According to HSE06 hybrid DFT, the (110) face of orthorhombic ZnPdPt2O6 (zinc palladium platinum oxide) (Cmmm) (outermost layer half a plane of ZnPt, subsurface 2 O, from the bulk band edges) has a VBM depth below vacuum of 5.70 eV.

At the r2SCAN meta-GGA level, the thorium 4f core state in hexagonal intermetallic ThRhAl (P-62m) (reference: thorium, in space group 225) shows a core-level binding energy referenced to the Fermi level of 333.15 eV, a core-electron binding energy shift (ΔCEBE) of 0.05 eV, a ΔBE (initial-state contribution) of -0.24 eV and a final-state contribution to the CLS of 0.30 eV.

At the phonons at Γ and the response to a field (r²SCAN+rVV10) level, orthorhombic ordered InAs0.25P0.75 (Amm2) shows a low-frequency dielectric constant used as input to AMSET of 13.2 and a ħω_po of 39 meV.

At the DFT (PBEsol) level, the (111) face of cubic thulium dihydride (Fm-3m) shows a surface energy of 0.98 J/m2.

According to r2SCAN meta-GGA, trigonal Sr2Zn2O2TeS (P3m1) has an enthalpy of formation of -1.92 eV per atom.

According to DFT-LDA, monoclinic intermetallic Fe2Pd2Ni3 (C2/m) has a N(E) within ~0.2 eV of EF of 1.014 states/eV per atom, a spin polarization P close to the Fermi level of -65.00 % and a highest spin magnetic moment among all atomic sites of 2.722 μB.

At the HSE06 hybrid DFT level, P incorporated on the C sublattice paired with F incorporated on the C sublattice in 4H-silicon carbide shows an E_bind (F_C[+] + P_C[+] ⇌ (F_C-P_C)[2+], isolated defects minus complex) of 0.64 eV, an E_bind (F_C[0] + P_C[+] ⇌ (F_C-P_C)[+], isolated defects minus complex) of 1.14 eV and an E_bind (F_C[−] + P_C[+] ⇌ (F_C-P_C)[0], isolated defects minus complex) of 1.61 eV.

According to r2SCAN meta-GGA, orthorhombic YBi2IrO8 (yttrium bismuth iridium oxide) (Cmmm) has a ρ × λ (worst axis) of 82.6 ×10⁻¹⁶ Ω m².

At the r²SCAN+U level, monoclinic Fr3PuF7 (francium plutonium fluoride) (Cm) shows an average volume per atom of 24.8 Å3/atom.

At the r²SCAN+rVV10 level, trigonal KMgNpCl6 (potassium magnesium neptunium chloride) (P-31c) shows an enthalpy of formation of -2.33 eV per atom.

At the HSE06+BSE level, Sr2Ca2AsBiO (I4mm) shows a median optical excitation energy of 3.521 eV.

According to GW (G0W0@HSE06), monoclinic Ge4N4SO (Cm) has a calculated energy gap of 5.03 eV.

At the r2SCAN meta-GGA level, Cd2P3Cl (C2/c) shows an electron effective mass at 2° from [101] of 0.31 m0, an electron effective mass at 5° from [10−1] of 0.38 m0 and an electron effective mass along b of 0.52 m0.

At the r2SCAN meta-GGA level, tetragonal Ca2CuFeO3Se (P4/nmm) shows a bandgap pressure coefficient αP of 43.3 meV/GPa, a calculated change in band gap per unit volumetric strain of -4.43 eV, a calculated direct band gap deformation potential ∂Eg,dir/∂ln V of -4.40 eV, a logarithmic volume derivative of the magnetic moment of 0.17 and an incompressibility K of 102 GPa.

At the r²SCAN with the coupling to phonons level, hexagonal LiV3B8 (lithium vanadium boride) (P6/mmm) (spin-orbit: if heavy) shows a linear specific heat coefficient γel (r2SCAN, incl. any SOC correction) of 9.99 mJ/(mol K²).

At the r2SCAN meta-GGA level, the 121Sb Mössbauer spectrum of monoclinic OsSbS (P2_1/c) shows a Sb Mössbauer shift δ (w.r.t. InSb) of 0.21 mm/s, a signed quadrupole coupling constant (QCC) of Sb of -17.47 mm/s, an EFG tensor eigenvalue Vzz for Sb of 39.9 ×10²¹ V/m² and an electric field gradient asymmetry η at the antimony nucleus of 0.13.

According to r²SCAN+rVV10, tetragonal barium hydride iodide (P4/nmm) has a maximum M2 (longitudinal acoustic mode) of 33.85 10⁻¹⁵ s³/kg, a maximum Brillouin figure of merit n⁷p²/(ρv) of 339 10⁻⁹ m² s/kg, a pressure coefficient of the mean refractive index of 25.37 10⁻³ per GPa and a maximum stress-optic coefficient of 9.67 per TPa.

According to r2SCAN meta-GGA, monoclinic intermetallic Fe5Co3 (C2) has a 3d-projected electron count per Fe site in the occupied bands of 6.7, a band center ε_3d − EF of occupied Fe states of -2.89 eV, a 3d-projected electron count per Co site in the occupied bands of 7.8 and a band center ε_3d − EF of occupied Co states of -2.89 eV.

At the r2SCAN meta-GGA level, Ti5V2N8 (I4/mmm) shows a density of 5.17 g/cm3, an E_compound − E_competing phases of 53 meV atom⁻¹, a cohesion energy of 6.37 eV per atom and a density of states at the Fermi level of 0.34 per eV per atom.

At the r²SCAN+rVV10 level, Mn2HfSe4 (P-3m1) shows a largest atomic magnetic moment of 3.97 μB, a spontaneous magnetization of 0.00 T and a min(E_non-FM) − EFM of -381 meV per magnetic atom.

According to BEEF-vdW, hexagonal TiNbGe (titanium niobium germanide) (P-62m) (remark: doubtful: it includes the strain energy of another functional's geometry) has an enthalpy of formation of -0.53 eV per atom.

According to r2SCAN meta-GGA, triclinic intermetallic Ni3Al2 (P-1) has a net magnetization of 0.00 μ_B/atom.

According to PET-OMat-S (machine-learned potential), rhombohedral La2TiNiO6 (lanthanum titanium nickel oxide) (R-3) (remark: without LO-TO splitting) has a maximum zone-center phonon frequency (no LO-TO splitting) of 701 1/cm.

At the DFT (PBEsol) level, Ru2CuAl (Fm-3m) shows a wavenumber of the lowest-lying optical phonon at the Brillouin zone centre (negative if imaginary) of 156.7 1/cm.

According to DFT (PBEsol), cubic intermetallic TaZn7 (Fm-3m) (-1.5% [111] uniaxial strain) (remark: doubtful) has an elastic strain energy of 2.089 meV atom⁻¹.

At the r2SCAN meta-GGA level, Y4Cu3Zn (Pmmm) shows an ε2^inter(0.5 eV) of 62, an ε2^inter(0.75 eV) of 45, an ε2^inter(1 eV) of 33, an ε2^inter(1.25 eV) of 15, an ε2^inter(1.5 eV) of 9.2 and an ε2^inter(2 eV) of 8.4.

According to DFT (PBEsol), orthorhombic ordered Cd0.5Zn0.5S (Pmn2_1) (constrained to the HgZnS2 lattice) has a calculated energy gap of 1.34 eV.

At the r²SCAN+U level, monoclinic YbCu2Mo3O12 (ytterbium copper molybdenum oxide) (P2_1/m) shows an average interband ε₂ between 800 and 2500 nm of 0.25.

According to r2SCAN meta-GGA, orthorhombic NiSeCl (Pmmn) (remark: The state that began with all its spins parallel has lost its moments, and lies 19 meV per spin above this order in r2SCAN+rVV10, which is far less than parallel spins do in the model. So its spins don't follow the model, and none of these values can be relied on) has an average spin moment per Ni atom including induced moments of 0.40 μB.

At the r²SCAN+rVV10 level, orthorhombic Sn2S3(001) covered by hexagonal Si3N4(10-10) shows a work of separation of 0.73 J/m2, a d_min (film–substrate) of 2.17 Å and a potential step due to the interface dipole of 0.69 eV.

At the HSE06+SOC level, hole carriers in orthorhombic Na2S·5H2O (Cmcm) (remark: The holes are so heavy that they may hop rather than move in bands, which the calculation assumes) shows a thermoelectric power at 600 K and a carrier density of 1e+18 cm⁻³ of 824 uV/K, a thermoelectric power at 600 K and a carrier density of 1e+19 cm⁻³ of 626 uV/K, a thermoelectric power at 600 K and a carrier density of 1e+20 cm⁻³ of 427 uV/K and a thermoelectric power at 600 K and a carrier density of 1e+21 cm⁻³ of 228 uV/K.

At the r2SCAN meta-GGA level, tetragonal intermetallic ScMg2Ga3 (P4/mmm) shows an electronic density of states at the Fermi level N(EF) of 0.36 per eV per atom.